Simulation summary

Formula	Space group	Functional	Remark	Result
Sc2In2C	R-3m, rhombohedral	PBEsol	-	cell volume V (hexagonal axes, Z = 3) 294.6 Å³
Nb5Mo	Cmmm, orthorhombic	optB88-vdW	-	unit-cell volume 211.9 Å³; number of formula units Z 2; volume per atom 17.66 Å³
CsLiMnTe2	I-4m2, tetragonal	PET-OMat-S (machine-learned potential)	not the ground state	unit cell volume (Z = 2) 334.6 Å³
Si2GeAl	Cm, monoclinic	LDA	-	conventional cell volume (8 atoms) 132.1 Å³
MgGe2I6	C2/m, monoclinic	r2SCAN+rVV10	-	cell volume 637.1 Å³; number of formula units Z 2
Ru4CuPtAl6	C2/m	MACE-MPA-0 (machine-learned potential)	-	volume of the unit cell (Z = 2) 325.3 Å³; volume per atom 13.56 Å³
Sc2ZnGa2	P4/mbm, tetragonal	r2SCAN	-	unit cell volume 183.1 Å³; number of atoms in the cell 10
titanium(II) selenide	P-6m2, hexagonal	SevenNet-l3i5 (machine-learned potential)	-	cell volume V (2 atoms) 35.26 Å³; volume per atom 17.63 Å³
InNi5	P-62m, hexagonal	PBEsol	-	conventional cell volume (6 atoms) 70.86 Å³
KNaLiP	R3m, rhombohedral	PBEsol	-	cell volume (hexagonal axes, Z = 3) 307.8 Å³
NbAu	Pmma	PET-OMat-S (machine-learned potential)	-	unit cell volume (Z = 2) 70.93 Å³
AgIn15Mo8O48	Cm	r2SCANh	-	volume of the unit cell (Z = 2) 1752 Å³